According to r2SCAN, Ti2Hg4O (#164) has a formation energy of -0.74 eV/atom. According to r2SCAN, NbV2O6 (#12) has a formation energy of -2.75 eV/atom. At the r2SCAN level, inverse spinel Co2SnO4 (Imma) shows a formation energy of -1.42 eV/atom. At the r2SCAN level, Ti5Pb3O (P63/mcm) shows a formation energy of -0.66 eV/atom.